Computed values

r2SCAN run on Ba3SrNb2O9 [P-3m1] finished: bulk modulus (K) = 93 GPa
r2SCAN run on M-Nb2O5 finished: bulk modulus (K) = 173 GPa
r2SCAN run on tetragonal Ga6Gd [P4/nbm, no. 125] finished: bulk modulus (K) = 67 GPa